Calculated properties

formula	symmetry	case	functional	remark	result
CaAl2Te4	P4/nbm, tetragonal	Ca vacancy	r2SCAN+rVV10 with HSE06 band edges	-	E(+/0) - E_VBM 0.09 eV; E_CBM - E(+/0) 1.88 eV; E(0/2-) - E_VBM 0.40 eV; E_CBM - E(0/2-) 1.58 eV
SrLaNi4	F-43m, cubic	-	DFT (LDA)	-	formation energy from the elements -0.20 eV atom⁻¹
Y3CuNi2	P4/mmm, tetragonal	-	hybrid DFT (HSE06)	-	cell volume per atom 19.9 Å³ per atom
amorphous zirconium-nitrogen (63 at.% Zr and 37 at.% N)	-	-	DFT (r2SCAN)	a learned potential made the glass; some cells are partly ordered; this method failed its lab check	total thermal conductivity at 100 K 1.35 W/m·K; total thermal conductivity at 150 K 1.89 W/m·K; total thermal conductivity at 200 K 2.39 W/m·K; total thermal conductivity at 250 K 2.87 W/m·K; total thermal conductivity at 400 K 4.30 W/m·K; total thermal conductivity at 500 K 5.26 W/m·K
Ti3MoRu4	Pmmm	-	hybrid DFT (HSE06)	-	cell volume per atom 14.3 Å³ per atom
TiVW	P4/nmm, tetragonal	-	DFT (r2SCAN)	-	formation energy from the elements 0.02 eV atom⁻¹
Mg2TiGeN4	Pmn21, orthorhombic	free holes	HSE06 + spin-orbit coupling	-	thermopower S with 1e+18 carriers/cm³ at 600 K 730 μV K⁻¹; thermopower S with 1e+19 carriers/cm³ at 600 K 532 μV K⁻¹; thermopower S with 1e+20 carriers/cm³ at 600 K 336 μV K⁻¹; thermopower S with 1e+21 carriers/cm³ at 600 K 164 μV K⁻¹
Hf2TiC2	C2/m, monoclinic	-	DFT (r2SCAN)	-	imaginary part of the dielectric constant due to interband transitions at 0.5 eV 32; imaginary part of the dielectric constant due to interband transitions at 0.75 eV 30; imaginary part of the dielectric constant due to interband transitions at 1 eV 25; imaginary part of the dielectric constant due to interband transitions at 1.25 eV 24; imaginary part of the dielectric constant due to interband transitions at 1.5 eV 20; imaginary part of the dielectric constant due to interband transitions at 2 eV 12
Ba2Sc2(B2O5)(BO3)2	C2/c, monoclinic	electrons in the conduction band	HSE06 + spin-orbit coupling	-	maximum S²σ/τ at room temperature 9.3 ×10¹⁰ W/(m K² s); maximum S²σ/τ at 600 K 14 ×10¹⁰ W/(m K² s); maximum S²σ/τ at 900 K 18 ×10¹⁰ W/(m K² s)
PtS2Cl6	P-1, triclinic	-	r2SCAN+rVV10	-	ΔE(VB1–VB2) 0.32 eV
a-Zr0.9Ga0.1O1.95 in contact with 4H-SiC	-	-	r2SCAN with hybrid band edges	a learned potential made the glass; this method failed a lab check: barrier for electrons	CBM of Zr0.9Ga0.1O1.95 relative to 4H-SiC 0.388 eV
Sr2NiPdSe4	C2/m, monoclinic	-	DFT (r2SCAN)	-	crystal density 5.369 g cm⁻³; average nearest-neighbour interatomic distance 2.568 angstrom; average distance between Pd and its 4 nearest neighbours 2.473 angstrom; average distance between Ni and its 4 nearest neighbours 2.373 angstrom
Sc2Zr2BiAs	I4mm, tetragonal	-	DFT (r2SCAN)	-	Sc 3d partial density of states at the Fermi level per eV per Sc atom 1.34; Zr 4d partial density of states at the Fermi level per eV per Zr atom 1.10; Bi 6s partial density of states at the Fermi level per eV per Bi atom 0.012; Bi 6p partial density of states at the Fermi level per eV per Bi atom 0.086; As 4s partial density of states at the Fermi level per eV per As atom 0.013; As 4p partial density of states at the Fermi level per eV per As atom 0.094
a-Si31.3Y4.3O55.4N9	-	-	a learned potential	-	density (d) 2.680 g cm⁻³; number density 71.053 atoms/nm³; mean coordination of the cations 4.237
HfWB2	Amm2, orthorhombic	-	DFT (r2SCAN)	-	imaginary part of the dielectric constant due to interband transitions at 0.5 eV 35; imaginary part of the dielectric constant due to interband transitions at 0.75 eV 41; imaginary part of the dielectric constant due to interband transitions at 1 eV 42; imaginary part of the dielectric constant due to interband transitions at 1.25 eV 37; imaginary part of the dielectric constant due to interband transitions at 1.5 eV 32; imaginary part of the dielectric constant due to interband transitions at 2 eV 23
MnRhBi3 (010) surface	Cmmm, orthorhombic	Bi-terminated, with 2 Bi beneath	r2SCAN+rVV10	-	outward displacement of the outermost Bi atoms relative to the slab centre -0.05 angstrom
InxAl1−xAs (x = 0.0625)/InxAl1−xP (x = 0.5625) heterostructure, (001) orientation, at the in-plane lattice constant of GaAs	-	-	HSE06 + spin-orbit coupling	-	CBM of In0.5625Al0.4375P relative to In0.0625Al0.9375As 0.0579 eV; VBM of In0.0625Al0.9375As relative to In0.5625Al0.4375P 0.222 eV; calculated band gap E_g of In0.0625Al0.9375As 1.92 eV; calculated band gap E_g of In0.5625Al0.4375P 2.20 eV
Mg2TaMoO6	P21/m, monoclinic	-	r2SCAN+U	-	avg. spin mag. moment per Mo (own + induced) 3 μB
Li4(BH4)(NH2)3	I213	electrons	r2SCAN + spin-orbit coupling	-	thermopower S with 1e+18 carriers/cm³ at room temperature -432 μV K⁻¹; thermopower S with 1e+19 carriers/cm³ at room temperature -240 μV K⁻¹; thermopower S with 1e+20 carriers/cm³ at room temperature -84 μV K⁻¹; thermopower S with 1e+21 carriers/cm³ at room temperature -17 μV K⁻¹
C22H12Cl2	P21/c	-	r2SCAN+rVV10	-	E_above_hull 174 meV atom⁻¹; cohesive energy of the solid 5.55 eV atom⁻¹; crystal density 1.58 g cm⁻³
MnFe2Ge2	Pmma	-	r2SCAN+DMFT at 600 K with a fixed double counting	-	magnetic-ion share of the DMFT DOS at the gap edge where that share is smaller (0 if gapless or if a wide band sets the gap) 0.00 %; mean long-time local moment on manganese in dynamical mean-field theory 2.99 μB
Ag2Au2Zn	Cmc21	-	DFT (r2SCAN)	-	L* (CIELAB colour) 90; a* 2; b* value 6; chroma C* 6
Sr3Pd2	R-3, rhombohedral	-	DFT (r2SCAN)	-	Sr 4d partial density of states at the Fermi level per eV per Sr atom 0.39; Pd 4d partial density of states at the Fermi level per eV per Pd atom 0.073
Pr3Si2O8Cl	C2/c, monoclinic	-	DFT (r2SCAN)	-	strongest infrared line wavenumber 913 1/cm; integrated molar absorption coefficient of the strongest IR band 1384 km/mol; ΣI_IR 9487 km/mol; frequency of the highest polar LO mode 1036 1/cm